Formula; Symmetry; Method; Result
BaGa2GeS6; No. 1; r²SCAN; "mean Bader charge (Ba) 1.60 e; mean Bader charge (Ga) 1.30 e; mean Bader charge (Ge) 1.42 e; mean Bader charge (S) -0.94 e"
FrAm(SeO4)2; No. 2; r²SCAN; "mean Bader charge (Fr) 0.94 e; mean Bader charge (Am) 2.27 e; mean Bader charge (Se) 2.99 e; mean Bader charge (O) -1.15 e"
CoScO3; Pnma; r2SCAN+U; "mean Bader charge (Co) 1.50 e; mean Bader charge (Sc) 2.11 e; mean Bader charge (O) -1.20 e"
CeAgSb2; P4/nmm; r2SCAN+rVV10; "mean Bader charge (Ce) 1.49 e; mean Bader charge (Ag) -0.16 e; mean Bader charge (Sb) -0.66 e"
La5In4Sn; No. 123; r²SCAN; "mean Bader charge (La) 1.20 e; mean Bader charge (In) -1.15 e; mean Bader charge (Sn) -1.41 e"
Ti4PdSi; No. 124; r²SCAN; "mean Bader charge (Ti) 0.86 e; mean Bader charge (Pd) -1.62 e; mean Bader charge (Si) -1.83 e"
Mg3Sc4S8; No. 12; r²SCAN; "mean Bader charge (Mg) 1.71 e; mean Bader charge (Sc) 1.76 e; mean Bader charge (S) -1.52 e"
Eu3Pd2P4; No. 12; r²SCAN; "mean Bader charge (Eu) 1.44 e; mean Bader charge (Pd) -0.58 e; mean Bader charge (P) -0.79 e"
Rb2ZrAs2S6; P-3; r2SCAN+rVV10; "mean Bader charge (Rb) 0.83 e; mean Bader charge (Zr) 2.23 e; mean Bader charge (As) 0.84 e; mean Bader charge (S) -0.93 e"
Zr4FeGa; No. 124; r²SCAN; "mean Bader charge (Zr) 0.76 e; mean Bader charge (Fe) -1.56 e; mean Bader charge (Ga) -1.48 e"
CaMg30TiO32; No. 123; r2SCAN+U; "mean Bader charge (Ca) 1.47 e; mean Bader charge (Mg) 1.74 e; mean Bader charge (Ti) 1.52 e; mean Bader charge (O) -1.73 e"
Rb2FeTe2; No. 72; r2SCAN+rVV10; "mean Bader charge (Rb) 0.77 e; mean Bader charge (Fe) 0.68 e; mean Bader charge (Te) -1.11 e"